DFT results

Ba2TeF2 (P-3m1) was studied in r²SCAN, where its B0 equals 40 GPa.
Within r²SCAN, Sr2TeF2 (I4/mmm) (at 600 K) is found to have a phonon frequency at which cumulative κ_lat reaches 50% of the total of 59 cm-1 and a phonon frequency at which cumulative κ_lat reaches 90% of the total of 166 cm-1.